orthorhombic barium tetraborate (No. 31) by r²SCAN -> volume of the conventional unit cell 212.9 Å³, number of formula units Z 2, volume per atom 8.870 Å³
tetragonal AgAl$_3$Bi$_2$Se$_2$ (silver aluminum bismuth selenide) (No. 115) by GGA-PBEsol -> volume of the conventional unit cell 223.4 Å³, number of atoms in the cell 8, volume per atom 27.92 Å³
orthorhombic PbAg$_2$AlSe$_4$ (lead silver aluminum selenide) (No. 23) by r2SCAN-L -> unit cell volume 394.8 Å³, number of atoms in the cell 16
rhombohedral LiScS$_2$ (lithium scandium sulfide) (No. 166) by PET-MAD-S 1.6 (machine-learned potential) -> volume of the conventional unit cell (hexagonal axes) 215.1 Å³, number of formula units Z 3
potassium sodium palladium oxide KNaPdO2 (Imm2) by r2SCAN+rVV10 -> volume of the conventional unit cell 144.7 Å³, number of atoms in the cell 10
orthorhombic palladium(II) iodate (No. 61) by rev-vdW-DF2 -> conventional cell volume 524.9 Å³, number of formula units Z 4
Zr2NbFe2 (Immm) by BEEF-vdW -> conventional cell volume 171.4 Å³, number of formula units Z 2
cubic Rb$_4$GeS$_4$ (No. 215) by GGA-PBEsol -> unit cell volume (9 atoms) 282.6 Å³
monoclinic La$_3$InTe$_2$ (lanthanum indium telluride) (No. 12) by r²SCAN -> cell volume 841.2 Å³, number of atoms in the cell 24, volume per atom 35.05 Å³
trigonal NbMoS$_2$Se$_2$ (No. 156) by PBE+D3(BJ) -> unit cell volume (Z = 1) 114.7 Å³, volume per atom 19.11 Å³
Ir5PtIn3SnS4 (P2) by HSE -> unit cell volume (14 atoms) 253.0 Å³
rhombohedral Ga$_4$P$_2$AsSb (No. 160) by MACE-MPA-0 (machine-learned potential) -> unit cell volume (hexagonal axes) 567.1 Å³, number of formula units Z 3
monoclinic Sc$_2$AlO$_3$(BO$_3$) (No. 12) by r²SCAN -> cell volume 436.0 Å³, number of atoms in the cell 40
monoclinic ZrSnS$_2$Te$_2$ (No. 8) by r2SCAN+D3(BJ) -> unit cell volume (Z = 2) 334.7 Å³
tetragonal CaZnO$_2$ (calcium zinc oxide) (No. 141) by optB88-vdW -> volume of the unit cell (Z = 4) 191.3 Å³
Ba2SnPbO6 (Fm-3m) by r²SCAN -> cell volume V (40 atoms) 599.6 Å³
MgZnO2 (P3m1) by GGA-PBE -> unit cell volume 148.4 Å³, number of formula units Z 3
cubic intermetallic TaVW$_2$ (No. 225) by r²SCAN -> cell volume V 251.5 Å³, number of atoms in the cell 16
monoclinic lithium metaniobate (No. 12) by SevenNet-0 (machine-learned potential) -> unit cell volume (Z = 4) 251.9 Å³, volume per atom 12.59 Å³
trigonal MgCdZn$_4$Te$_6$ (magnesium cadmium zinc telluride) (No. 156) by SevenNet-0 (machine-learned potential) -> unit cell volume 377.0 Å³, number of atoms in the cell 12
tetragonal MgAu$_2$SnSe$_4$ (magnesium gold tin selenide) (No. 82) by r2SCAN+rVV10 -> conventional cell volume 425.0 Å³, number of atoms in the cell 16
tetragonal PtNiSi$_2$ (platinum nickel silicide) (No. 99) by GGA-PBEsol -> volume of the unit cell (Z = 1) 51.71 Å³
Fe2Ni (P-3m1) by GGA-PBEsol -> unit cell volume (Z = 1) 32.86 Å³, volume per atom 10.95 Å³
InGaAl2P2Sb2 (Pm, No. 6) by HISS+SOC -> unit-cell volume 203.4 Å³, number of formula units Z 1
trigonal LaLu$_2$AlO$_6$ (lanthanum lutetium aluminum oxide) (No. 156) by MACE-MPA-0 (machine-learned potential) -> cell volume (Z = 1) 127.9 Å³, volume per atom 12.79 Å³
cubic Mg$_2$Cu$_6$C (magnesium copper carbide) (No. 225) by rev-vdW-DF2 -> unit cell volume 463.8 Å³, number of atoms in the cell 36, volume per atom 12.88 Å³
HfMn2O3 (P-62c) by GGA-PBEsol -> volume of the unit cell 131.9 Å³, number of formula units Z 2, volume per atom 10.99 Å³
orthorhombic AgZn$_2$InS$_4$ (silver zinc indium sulfide) (No. 31) by r²SCAN -> conventional cell volume 351.0 Å³, number of formula units Z 2, volume per atom 21.94 Å³
orthorhombic Fe$_8$SbAs$_2$P (No. 44) by HSE (remark: doubtful: the cell isn't fully relaxed) -> unit-cell volume 365.5 Å³, number of formula units Z 2
trigonal MgCd$_3$O$_4$ (magnesium cadmium oxide) (No. 156) by MACE-MPA-0 (machine-learned potential) -> unit cell volume 126.7 Å³, number of formula units Z 1
KBa11Ru3OsH24O3F (Pm) by r²SCAN -> unit cell volume 644.2 Å³, number of formula units Z 1, volume per atom 14.64 Å³
monoclinic TlBiSi$_2$O$_6$ (No. 15) by r²SCAN -> cell volume V 567.2 Å³, number of atoms in the cell 40, volume per atom 14.18 Å³